[PET-OMat-S (machine-learned potential)] triclinic VMoB₂ [P1̄]: volume per atom = 9.8 Å³/atom
[GGA-PBEsol] tetragonal ZrTaNbN [P4mm], 1/1 SL: volume per atom = 15.0 Å³/atom
[r²SCAN] Pd6Sb2Se [P-62m]: mean imaginary dielectric constant ε₂ due to interband transitions at wavelengths of 800 to 2500 nm = 37
[PET-OMAD-S (machine-learned potential)] Au10SnGe [P-1]: bulk elastic modulus = 132 GPa
[SevenNet-l3i5 (machine-learned potential)] PtRh2S4 [I41/amd], Bi substituting for S, 1 in 16 (remark: doubtful): substitutional energy = 0.80 eV
[rev-vdW-DF2] monoclinic Ti₂Mo₂S₅Se₃ [Cm]: electronic density of states near the Fermi level (within about 0.4 eV) = 0.606 states/eV per atom
[r²SCAN] hexagonal Ca₃SbBO₃ [P6₃/mmc], T/K = 300: κ_L along a = 2.6 W/(m K), κ_ph ∥ b = 2.6 W/(m K), lattice part of the thermal conductivity along c = 3.0 W/(m K)
[r²SCAN] MnCu3 [Pm-3m], (221) surface: surface energy per unit area = 1.64 J m⁻²
[r²SCAN+U] orthorhombic Sr₃Fe₂O₅ (101) [Immm], terminated by half a layer of Sr, with Sr and O beneath: sphere-integrated magnetic moment of the topmost iron atoms = 3.34 Bohr magnetons
[r²SCAN+rVV10] film of P2₁/c Co₂Al₉(001) on Fm3̄m NbN(100): work of separation = 2.02 J m⁻², shortest distance across the interface = 1.92 Å, work function difference (Co₂Al₉ minus NbN) = 1.32 eV
[GGA-PBEsol] rhombohedral MnFeF₆ [R3̄] (remark: not the ground state): electronic density of states near the Fermi level (within about 0.2 eV) = 0.714 states/eV per atom, spin polarisation near the Fermi level = -34.86 %, shear modulus (VRH average) = 24.75 GPa, E_VRH = 46.08 GPa, elastic constant C11 = 49.34 GPa, elastic constant C12 = -28.04 GPa
[PET-MAD-S 1.6 (machine-learned potential)] monoclinic BiAs₃Se₆ [P2₁/m], biaxial ε_∥ = -0.75%, (001) plane: volume per atom = 27.2 Å³/atom
[LDA] tetragonal Fe₄IrRhSi₂ [P4̄m2]: net spin moment = 1.12 μB per atom
[r²SCAN + spin-orbit coupling] monoclinic Ba₂Bi₂S₅ [C2/m] (remark: The undoped crystal's own electrons and holes change the coefficient by 10 μV/K or more up to 10¹⁸ per cm³ at 900 K, and the second set's often at heavier doping and lower temperature too. Those values hang on the gap, and on giving electrons and holes the same relaxation time. r2SCAN usually makes a gap too narrow. HSE06 gives these bands a gap of 1.28 eV): electrical conductivity per relaxation time σ/τ of the undoped material at 600 K = 0.00033 ×10¹⁸ per Ω m s, electrical conductivity per relaxation time σ/τ of the undoped material at 900 K = 0.020 ×10¹⁸ per Ω m s
[LDA+U] rhombohedral InFeB₂O₆ [R3̄] (remark: not the ground state): net spin moment = 0.50 μB per atom
[r²SCAN] hexagonal LaCuSi [P6̄m2]: first-neighbor distance r(Cu–Si) = 2.41 Å, first-neighbor distance r(La–Cu) = 3.22 Å
[GGA-PBEsol] rhombohedral MnFeNi₂ (112̄0) [R3m], 6.1-Å-thick slab (remark: doubtful): surface energy per unit area = 2.83 J m⁻²
[r²SCAN] tetragonal IrB [P4/nmm]: bulk elastic modulus = 285 GPa
[r²SCAN+rVV10] orthorhombic GdYbSe₃ [Cmcm]: first-neighbor distance r(Yb–Se) = 2.74 Å, first-neighbor distance r(Gd–Se) = 2.85 Å
[HSE] trigonal RbNaIrBr₆ [P312]: computed electronic band gap = 1.15 eV
[WC] orthorhombic GaBiSe₄ [Cmmm]: computed electronic band gap = 0.00 eV
[r²SCAN+U] trigonal RbTlUCl₆ [P3̄1c]: occupation n_4p per Rb atom = 6.0, normalized first moment of the occupied Rb 4p projected density of states about the VBM = -9.84 eV, occupation n_6s per Tl atom = 2.0, normalized first moment of the occupied Tl 6s projected density of states about the VBM = -3.48 eV, occupation n_6p per Tl atom = 0.6, occupation n_6d per U atom = 2.1
[r²SCAN] tetragonal HfIn₃ [I4/mmm]: first-neighbor distance r(Hf–In) = 3.00 Å, shortest In–In bond length = 3.00 Å
[r²SCAN+rVV10] rhombohedral CaMgIn₂Cl₆ [R3̄]: Mg quadrupolar coupling constant C_Q (absolute value) = 0.233 MHz, frequency of the uppermost Mg NQR line = 0.070 MHz, V_zz(In) = 1.16 ×10²¹ V/m², quadrupole asymmetry parameter for indium = 0.00, In quadrupolar coupling constant C_Q (absolute value) = 21.6 MHz, frequency of the uppermost In NQR line = 3.61 MHz
[HSE] monoclinic SrP [C2/m] (remark: doubtful: it includes the strain energy of another functional's geometry): heat of formation = -0.91 eV atom⁻¹
[r²SCAN+rVV10] monoclinic CsKTl₂Cl₄ [P2/m]: V_zz(Cs) = -2.52 ×10²¹ V/m², quadrupole asymmetry parameter for cesium = 0.91, Cs quadrupolar coupling constant C_Q (absolute value) = 0.209 MHz, frequency of the uppermost Cs NQR line = 0.041 MHz, V_zz(K) = 0.46 ×10²¹ V/m², quadrupole asymmetry parameter for potassium = 0.84
[r²SCAN + spin-orbit coupling] tetragonal SnF₃ [P4₂/mcm]: spin-splitting energy ΔE (VB) = 0.00 meV, spin-splitting parameter α of the valence band = 0.00 eV Å, spin-orbit-induced spin splitting in the conduction band = 0.00 meV, conduction band spin splitting parameter α_c = 0.00 eV Å
[GGA-PBEsol] monoclinic MgCdScN [P2/m], 1/1 SL: electronic density of states near the Fermi level (within about 0.4 eV) = 0.727 states/eV per atom
[r²SCAN] Ba2SiO4 [P21/m], at 300 K: lattice contribution to the thermal conductivity = 1.3 W/(m K), phonon thermal conductivity of the isotopically pure crystal = 1.3 W/(m K), κ_L at 100 nm grain size = 1.1 W/(m K), phononic thermal diffusivity = 0.74 mm²/s, constant-volume heat capacity = 1.78 MJ/(m³ K), C_v-weighted anharmonic phonon linewidth as % of frequency = 5.4
[r²SCAN] monoclinic Sr₂SnO₂S₂ [C2/m], T/K = 600: κ_L along a = 1.8 W/(m K), κ_ph ∥ b = 2.2 W/(m K), lattice part of the thermal conductivity along c = 1.7 W/(m K)
[r²SCAN+rVV10] monoclinic NaCuPuTeSe₂ [P2₁/m]: m(Cu) = -0.07 Bohr magnetons, m(Pu) = 4.44 Bohr magnetons, m(Te) = -0.07 Bohr magnetons
[r²SCAN+rVV10 with HSE06 band edges] cubic Cd₃BeSe₄ [P4̄3m], Hᵢ, under the most favorable growth conditions for the defect: formation energy ΔE_f with the Fermi level at the center of the bandgap = 1.62 eV